When p-type conduction in Ge<sub>2</sub>OF<sub>5</sub> [C2/m] is calculated with r²SCAN with spin–orbit coupling, the largest ratio of power factor to scattering time at 300 K is 20 ×10¹⁰ W/(m K² s), the largest ratio of power factor to scattering time at 600 K is 27 ×10¹⁰ W/(m K² s) and the largest ratio of power factor to scattering time at 900 K is 28 ×10¹⁰ W/(m K² s).
When the (010) facet of K<sub>3</sub>OCl [Pnma] (KCl-terminated, with K beneath and, on the other side, K-terminated, with O beneath) is calculated with r²SCAN+rVV10, the mean E<sub>surf</sub> is 0.32 J m⁻², the unoccupied surface-state depth (E<sub>c</sub> − E<sub>ss</sub>) is 0.29 eV and the average tensile surface stress (τ<sub>11</sub> + τ<sub>22</sub>)/2 is 0.3 N/m.